DFT results

Calculations on tetragonal TiZrSr2O6 in P4/mbm, tetragonal with PBEsol yield a unit-cell volume of 254.6 Å³ and a number of formula units Z of 2.